Computed values

Crystal	Space group	Theory	Cell volume V [Å³]	Number of atoms in the cell
Fe$_{2}$CoRuSb$_{8}$	#10	r2SCAN meta-GGA	248.2	12